compound; space group; method; unit cell volume (52 atoms) [Å³]
YCu2Zn10; Fmmm; DFT-r2SCAN; 761.8